Computed values

formula & symmetry & theory & result \\
\hline
PbGe$_{14}$Si & P3m1, no. 156 & GFN1-xTB (tight binding) & unit cell volume 401.4 Å³; number of atoms in the cell 16; volume per atom 25.09 Å³ \\
NbAlN & P4/nmm, no. 129 & GGA-PBE & unit cell volume (Z = 2) 79.31 Å³ \\
Zn$_{4}$TeSe$_{3}$ & P-43m, no. 215 & Stillinger-Weber (force field) & unit cell volume 194.5 Å³; number of formula units Z 1 \\
RbScVF$_{6}$ & Imma, no. 74 & r²SCAN+rVV10 & unit cell volume (36 atoms) 590.0 Å³ \\
Cd$_{4}$TeSe$_{3}$ & Pmm2, no. 25 & r²SCAN+rVV10 & conventional cell volume 238.9 Å³; number of formula units Z 1 \\
Ce3AlCl3 & Pm-3m & r²SCAN & cell volume V (7 atoms) 210.3 Å³ \\
La2YMgO & P4/mmm & r²SCAN+rVV10 & unit-cell volume (Z = 1) 126.3 Å³; volume per atom 25.26 Å³ \\
ordered InSe$_{0.5}$S$_{0.5}$ & P3m1, no. 156 & r²SCAN+rVV10 & unit-cell volume 128.7 Å³; number of atoms in the cell 4; volume per atom 32.18 Å³ \\
epsilon-FeSi & - & GGA-PBEsol & cell volume (8 atoms) 85.54 Å³ \\
TiAlV$_{2}$Pd$_{12}$ & I4/mmm, no. 139 & GGA-PBEsol & conventional cell volume 454.9 Å³; number of atoms in the cell 32 \\
θ-TaN & - & r²SCAN & cell volume 21.54 Å³; number of formula units Z 1 \\
VO & P4/nmm & DFT-LDA & conventional cell volume (Z = 2) 33.49 Å³ \\
Nb$_{4}$Cu & Fmmm, no. 69 & r²SCAN & unit cell volume (Z = 4) 336.1 Å³ \\
ThNi$_{4}$Si & Cmmm, no. 65 & r²SCAN & unit cell volume (12 atoms) 167.0 Å³ \\
Ti$_{3}$NbN$_{4}$ & P4/mmm, no. 123 & SevenNet-l3i5 (machine-learned potential) & volume of the unit cell (8 atoms) 79.85 Å³ \\
Pb$_{3}$ZnSTe$_{3}$ & R3m, no. 160 & DFT-LDA & unit cell volume (hexagonal axes, Z = 3) 659.3 Å³ \\